r2SCAN with HSE06 band edges gives a vacancy on the tin sublattice in kesterite CZTS a unpaired electrons (charge +2) of 0.00, a unpaired electrons (charge +1) of 1, a unpaired electrons (charge 0) of 0.00 and a unpaired electrons (charge -2) of 2. r2SCAN+rVV10 with HSE06 band edges gives F-43m ScPtSb(110) on Cmc21 ZrGeTe4(010) a valence offset (film less substrate) of 0.28 eV and a conduction offset (film less substrate) of 0.42 eV. r2SCAN meta-GGA predicts that the (110) surface of rock-salt TaC [Fm-3m] (ending in TaC over TaC) has a tensile surface stress averaged over directions of 2.3 N/m. r2SCAN with HSE06 band edges predicts that an iron dopant on a zinc site in GaInZn3O6 [R3m] (site 3a at 0 0 0.12, in the growth that favours it most) (remark: further charges may be stable) has a formation energy with Fermi level at valence band top (charge +2) of -2.67 eV and a formation energy with Fermi level at valence band top (charge +1) of -2.38 eV. r2SCAN meta-GGA predicts that PuPb3 [Pm-3m] has a permittivity at 633 nm (ε1) of -22 and a permittivity at 633 nm (ε2) of 30. r2SCAN meta-GGA predicts that RuBa3O6 [P21/c] has an electrons per atom (filled shells, Ba 5p) of 5.8, a band centre from the valence band top (filled shells, Ba 5p) of -11.36 eV, an electrons per atom (filled shells, Ru 4d) of 5.4, a band centre from the valence band top (filled shells, Ru 4d) of -4.64 eV, an electrons per atom (filled shells, O 2p) of 5.1 and a band centre from the valence band top (filled shells, O 2p) of -2.32 eV. r2SCAN meta-GGA gives TaSmNaKO5 [P4/nmm] a field gradient Vzz (K) of 2.07 ×10²¹ V/m², a field gradient's asymmetry (K) of 0.00, a quadrupole coupling size (K) of 3.02 MHz, a highest NQR line (K) of 1.51 MHz, a field gradient Vzz (Na) of 0.72 ×10²¹ V/m² and a field gradient's asymmetry (Na) of 0.00. r2SCAN+rVV10 predicts that Ag(111) on MgF2(100) (rutile structure) (remark: this method failed a lab check: a work of adhesion's change between two substrates) has a work of separation of 0.33 J/m², a work of adhesion (at most twice the metal's surface energy) of 0.33 J/m² and a contact angle of 137 degrees. r2SCAN meta-GGA predicts that MgCuBi2Ba2F14 [C2/c] has an energy above hull of 65 meV/atom, a cohesive energy of 4.44 eV/atom, a density of 5.73 g/cm³ and a formation energy with spin-orbit coupling of -3.055 eV/atom. r2SCAN meta-GGA gives ScY3P4 [P2/c] a volume of 22 Å³ per atom. r2SCAN+U predicts that CrNaSi2O6 pyroxene (at 300 K) has a frequency below which heat is carried (50%) of 83 cm-1 and a frequency below which heat is carried (90%) of 292 cm-1. AMSET without the carriers' screening of phonons (r2SCAN's bands fitted to HSE06's, with spin-orbit coupling) predicts that NaGaS2 [I-42d] has a share of polar phonons in the pure crystal's scattering of holes at 600 K of 86 %, a ratio of the best axis's peak power factor with holes at 600 K by AMSET to the worst axis's at that doping of 1.1, a peak power factor with holes at 600 K by AMSET along the best axis of 1.7 μW/(cm K²), a conductivity with 10¹⁹ holes per cm³ at 600 K by AMSET of 5 S/cm and a mobility with 10¹⁹ holes per cm³ at 600 K by AMSET of 3 cm²/(V s).